First-principles data

Formula	Symmetry	Theory	Result
AlBAs₂	#160	DFT (r2SCAN)	cell volume (hexagonal axes, 24 atoms) 437.0 Å³
Zr₂Se (zirconium selenide)	#194	CHGNet 0.3.0 (machine-learned potential)	unit-cell volume (Z = 2) 128.3 Å³; volume per atom 21.39 Å³
Pb₃Hg₂Se₂Te₃	#160	PET-OMat-S (machine-learned potential)	volume of the conventional unit cell (hexagonal axes, Z = 3) 924.2 Å³
stannic oxide	#154	DFT (PBEsol)	volume of the conventional unit cell 149.7 Å³; number of atoms in the cell 9; volume per atom 16.63 Å³
GeSiH₂	#164	hybrid DFT (HSE06)	conventional cell volume 162.2 Å³; number of formula units Z 2; volume per atom 20.28 Å³
Hf-Al compound Hf₄Al₃	#191	PET-OMat-S (machine-learned potential)	volume of the conventional unit cell 134.2 Å³; number of atoms in the cell 7
CsKPdH2	R3m	AM05	volume of the conventional unit cell (hexagonal axes, 15 atoms) 437.0 Å³
InGa₂AlSb₃As	#8	PET-OMAD-S (machine-learned potential)	volume of the conventional unit cell 458.2 Å³; number of formula units Z 2
ordered CdS₀.₂₅Se₀.₅Te₀.₂₅	#6	DFT (PBEsol)	unit-cell volume (8 atoms) 229.8 Å³
MgAl₄HfN₆ (magnesium aluminum hafnium nitride)	#8	DFT (PBEsol)	unit-cell volume (24 atoms) 274.2 Å³
In2Sc3AlN6	Pm	DFT (PBEsol)	conventional cell volume (Z = 1) 134.6 Å³
zinc-blende SiGe	F-43m	DFT (PBE)	cell volume 177.0 Å³; number of formula units Z 4
chalcopyrite AGSe	-	DFT (r2SCAN)	volume of the unit cell (Z = 4) 398.0 Å³; volume per atom 24.87 Å³
AsSeBr	#186	PET-OMat-S+D3(BJ) (machine-learned potential)	cell volume 153.9 Å³; number of formula units Z 2
SrIn2I4	C2/m	TM	unit cell volume 575.0 Å³; number of formula units Z 2
aluminum nitride	#194	hybrid DFT (HSE06)	unit cell volume (4 atoms) 33.44 Å³